DFT results

* orthorhombic Sr₃Pd₃Zn (Cmcm): DFT-r2SCAN 450 nm reflectance 43 %, 550 nm reflectance 49 %, 633 nm reflectance 50 %, 650 nm reflectance 51 %
* Ba2Au6InAl (C2/m): DFT-r2SCAN Ba-site Vzz 2.66 ×10²¹ V/m², EFG asymmetry (Ba) 0.25, absolute value of the nuclear quadrupole coupling constant of barium 15.2 MHz, maximum barium nuclear quadrupole resonance (NQR) frequency 7.66 MHz, In-site Vzz 10.5 ×10²¹ V/m², EFG asymmetry (In) 0.77